Simulation summary

Within DFT (r2SCAN), Ba₂Ga₄GeZn₃ (P4̄m2) is found to have a volume of 22.0 Å³ per atom. Within DFT (PBEsol), V2Hf2C3 (R3m) is found to have a volume of 11.7 Å³ per atom. Within DFT (r2SCAN), Th2MnIr2 (Immm) is found to have a volume of 21.7 Å³ per atom. ZrPtPb (F-43m) was studied in DFT (r2SCAN), where its volume equals 22.5 Å³ per atom. AgSn (P4mm) was studied in DFT (PBEsol), where its volume equals 21.2 Å³ per atom. PtPdTe3S (P3m1) was studied in rVV10, where its volume equals 24.1 Å³ per atom. CdMg₃O₇Zn₃ (R3m) (biaxial ε_∥ = -2.4%, (0001) plane) was studied in DFT (r2SCAN), where its volume equals 12.0 Å³ per atom. AgCd₂O₈P₂ (I4cm) was studied in DFT (r2SCAN), where its volume equals 16.9 Å³ per atom. Within DFT (r2SCAN), BY (P4/mmm) is found to have a volume of 18.5 Å³ per atom. Ba₃FeO₇Sb (I4mm) was studied in DFT (r2SCAN), where its volume equals 15.1 Å³ per atom. Ba2Cu3S5 (Cmmm) (+1% biaxial strain in the (001) plane) was studied in WC, where its volume equals 23.8 Å³ per atom. Within HSE12s, Ti3Ir2NiZnAl2 (Amm2) is found to have a volume of 14.5 Å³ per atom.